First-principles data

Formula	Space group	Functional	Result
Y2Co2Zn	P4/mbm	r²SCAN	mean atoms-in-molecules (AIM) charge on Y 1.50 e; mean atoms-in-molecules (AIM) charge on Co -1.12 e; mean atoms-in-molecules (AIM) charge on Zn -0.76 e
Li2Ba2CeS5	C2/m	r²SCAN	mean atoms-in-molecules (AIM) charge on Li 0.88 e; mean atoms-in-molecules (AIM) charge on Ba 1.50 e; mean atoms-in-molecules (AIM) charge on Ce 1.95 e; mean atoms-in-molecules (AIM) charge on S -1.34 e
SrRh(PO4)2	C2/m	r²SCAN	mean atoms-in-molecules (AIM) charge on Sr 1.73 e; mean atoms-in-molecules (AIM) charge on Rh 1.79 e; mean atoms-in-molecules (AIM) charge on P 3.86 e; mean atoms-in-molecules (AIM) charge on O -1.41 e
Ti$_{6}$ZnIn$_{3}$	P2$_{1}$/m	r²SCAN	mean atoms-in-molecules (AIM) charge on Ti 0.67 e; mean atoms-in-molecules (AIM) charge on Zn -0.80 e; mean atoms-in-molecules (AIM) charge on In -1.06 e
Rb2Pu3VO12	C2/m	r²SCAN+U	mean atoms-in-molecules (AIM) charge on Rb 0.92 e; mean atoms-in-molecules (AIM) charge on Pu 2.68 e; mean atoms-in-molecules (AIM) charge on V 2.39 e; mean atoms-in-molecules (AIM) charge on O -1.02 e
Sr$_{2}$Mg$_{2}$Ga	C2/c	r²SCAN	mean atoms-in-molecules (AIM) charge on Sr 1.20 e; mean atoms-in-molecules (AIM) charge on Mg 0.21 e; mean atoms-in-molecules (AIM) charge on Ga -2.83 e
MnSn2SbS5	Cmc21	r²SCAN+rVV10	mean atoms-in-molecules (AIM) charge on Mn 1.20 e; mean atoms-in-molecules (AIM) charge on Sn 1.05 e; mean atoms-in-molecules (AIM) charge on Sb 1.30 e; mean atoms-in-molecules (AIM) charge on S -0.92 e
C$_{8}$H$_{14}$Cl$_{2}$N$_{2}$O$_{2}$Pd	P$\bar{1}$	r²SCAN+rVV10	mean atoms-in-molecules (AIM) charge on N -1.23 e; mean atoms-in-molecules (AIM) charge on H 0.08 e; mean atoms-in-molecules (AIM) charge on Pd 0.75 e; mean atoms-in-molecules (AIM) charge on C 0.50 e; mean atoms-in-molecules (AIM) charge on O -1.12 e; mean atoms-in-molecules (AIM) charge on Cl -0.56 e
Ti6In2C	Fm-3m	r²SCAN	mean atoms-in-molecules (AIM) charge on Ti 0.92 e; mean atoms-in-molecules (AIM) charge on In -1.61 e; mean atoms-in-molecules (AIM) charge on C -2.29 e
CoNi$_{5}$Al$_{6}$	Cmmm	r²SCAN	mean atoms-in-molecules (AIM) charge on Co -1.93 e; mean atoms-in-molecules (AIM) charge on Ni -1.88 e; mean atoms-in-molecules (AIM) charge on Al 1.89 e
Sr$_{4}$InBi$_{8}$	Pmm2	r²SCAN+rVV10	mean atoms-in-molecules (AIM) charge on Sr 1.37 e; mean atoms-in-molecules (AIM) charge on In -0.14 e; mean atoms-in-molecules (AIM) charge on Bi -0.67 e
Ag$_{5}$(AsO$_{4}$)Se	P4/nmm	r²SCAN	mean atoms-in-molecules (AIM) charge on Ag 0.48 e; mean atoms-in-molecules (AIM) charge on As 2.75 e; mean atoms-in-molecules (AIM) charge on O -1.19 e; mean atoms-in-molecules (AIM) charge on Se -0.39 e
AgCrHfS$_{4}$	P2/m	r²SCAN	mean atoms-in-molecules (AIM) charge on Ag 0.53 e; mean atoms-in-molecules (AIM) charge on Cr 1.41 e; mean atoms-in-molecules (AIM) charge on Hf 2.24 e; mean atoms-in-molecules (AIM) charge on S -1.04 e
Al$_{2}$B$_{12}$H$_{12}$	Fm$\bar{3}$	r²SCAN	mean atoms-in-molecules (AIM) charge on Al 0.87 e; mean atoms-in-molecules (AIM) charge on B 0.50 e; mean atoms-in-molecules (AIM) charge on H -0.64 e
Gd$_{3}$Mg$_{3}$HgIn$_{2}$	P$\bar{6}$2m	r²SCAN	mean atoms-in-molecules (AIM) charge on Gd 1.35 e; mean atoms-in-molecules (AIM) charge on Mg 1.33 e; mean atoms-in-molecules (AIM) charge on Hg -3.08 e; mean atoms-in-molecules (AIM) charge on In -2.48 e
BaCa$_{2}$(PO$_{4}$)$_{2}$	R$\bar{3}$	r²SCAN	mean atoms-in-molecules (AIM) charge on Ba 1.64 e; mean atoms-in-molecules (AIM) charge on Ca 1.66 e; mean atoms-in-molecules (AIM) charge on P 3.85 e; mean atoms-in-molecules (AIM) charge on O -1.58 e
Y$_{2}$Rh$_{4}$AlGe$_{3}$	P$\bar{4}$m2	r²SCAN	mean atoms-in-molecules (AIM) charge on Y 1.80 e; mean atoms-in-molecules (AIM) charge on Rh -1.29 e; mean atoms-in-molecules (AIM) charge on Al 1.74 e; mean atoms-in-molecules (AIM) charge on Ge -0.07 e
NaCeAgSe$_{3}$	P2$_{1}$/m	r²SCAN+rVV10	mean atoms-in-molecules (AIM) charge on Na 0.87 e; mean atoms-in-molecules (AIM) charge on Ag 0.17 e; mean atoms-in-molecules (AIM) charge on Ce 1.82 e; mean atoms-in-molecules (AIM) charge on Se -0.95 e
Cs$_{2}$NbSBr$_{5}$	I4mm	r²SCAN+rVV10	mean atoms-in-molecules (AIM) charge on Cs 0.85 e; mean atoms-in-molecules (AIM) charge on Nb 2.10 e; mean atoms-in-molecules (AIM) charge on S -0.74 e; mean atoms-in-molecules (AIM) charge on Br -0.61 e
Ba2Ta2S7	C2/m	r²SCAN+rVV10	mean atoms-in-molecules (AIM) charge on Ba 1.57 e; mean atoms-in-molecules (AIM) charge on Ta 2.11 e; mean atoms-in-molecules (AIM) charge on S -1.05 e
SrAgSF	P4/nmm	r²SCAN	mean atoms-in-molecules (AIM) charge on Ag 0.30 e; mean atoms-in-molecules (AIM) charge on Sr 1.64 e; mean atoms-in-molecules (AIM) charge on S -1.08 e; mean atoms-in-molecules (AIM) charge on F -0.86 e
ScZr$_{2}$Ni$_{9}$	P4/mmm	r²SCAN	mean atoms-in-molecules (AIM) charge on Sc 1.51 e; mean atoms-in-molecules (AIM) charge on Zr 1.56 e; mean atoms-in-molecules (AIM) charge on Ni -0.51 e
Ga$_{2}$GeSe	I$\bar{4}$2d	r²SCAN	mean atoms-in-molecules (AIM) charge on Ga 0.61 e; mean atoms-in-molecules (AIM) charge on Ge -0.41 e; mean atoms-in-molecules (AIM) charge on Se -0.82 e
PtZnGe	F-43m	r²SCAN	mean atoms-in-molecules (AIM) charge on Pt -1.11 e; mean atoms-in-molecules (AIM) charge on Zn 0.62 e; mean atoms-in-molecules (AIM) charge on Ge 0.49 e